Computed values

* rhombohedral As1 Cu1 K1 Zn1 (space group R3m): r2SCAN+rVV10 shear modulus G 17 GPa, Young's modulus 44 GPa
* cubic Mn1 W3 (space group Fm-3m): revTPSS (remark: doubtful) mean magnitude of the group velocity on the Fermi surface 3.223 10⁵ m/s
* LiScIrSb (space group F-43m), (331) surface: r²SCAN (remark: may be polar) surface energy per unit area 1.25 J m⁻²
* tetragonal Cd2 Ge1 P4 Si1 (space group I-4): HSE06 calculated VBM–CBM gap 2.10 eV
* rhombohedral Mg2 Se1 Te1 (space group R3m): r2SCAN and r2SCAN+rVV10 electronic dielectric constant 4.67, ionic dielectric constant 2.41, RI 2.16, optical anisotropy Δn 0.005, reflectance R (hν < Eg) 0.135, electronic contribution to the polarizability 15.5 Å³ per formula unit
* orthorhombic Ca4 Cu3 Pd1 (space group Pmm2): r²SCAN density of states at the Fermi level 0.40 per eV per atom
* cubic In3 Mn1 Rh4 (space group Im-3m): r²SCAN bulk modulus K 172 GPa
* trigonal Cd1 O6 Zn5 (space group P31m): PBEsol (remark: without LO-TO splitting) highest-frequency Γ mode without LO–TO splitting 547 cm^-1